Compound  Space group  System  Theory  Result  expt.
Li₂MnSe₂  Pmma, orthorhombic  -  r2SCAN+rVV10  density ρ 3.61 g/cm^3; energy above the convex hull of competing phases 47 meV per atom; cohesive energy Ec 3.60 eV per atom  -
CsNb2O5F  Cc  -  r²SCAN  atomic volume 16.4 Å³/atom  -
Mg₂ZnReN₄  Pmn2₁, orthorhombic  -  r²SCAN  density ρ 5.86 g/cm^3; cohesive energy Ec 4.52 eV per atom  -
ordered W₀.₅Mo₀.₅O₃  P2₁/m, monoclinic  no spin  r2SCAN+rVV10  density ρ 5.79 g/cm^3; cohesive energy Ec 6.06 eV per atom; DOS at the Fermi level 0.106 per eV per atom  -
RbHgAs  P6₃/mmc, hexagonal  -  HSEsol  density ρ 6.35 g/cm^3; energy above the convex hull of competing phases -58 meV per atom  -
InAl₂PAs₂  I-4m2, tetragonal  -0.75% biaxial strain in the (001) plane  B3LYP  calculated band gap 2.49 eV  -
Mg5ZnBi3Sb  P3m1  -  HSE06+D3  atomic volume 25.0 Å³/atom  -
stishovite (SiO₂)  -  -  PBE  electron effective mass m* 0.46 mₑ  SiO2 (amorphous): electron mass = 0.5 m_e (film, tunnelling effective mass, thermally grown thin oxide, Fowler-Nordheim tunnelling)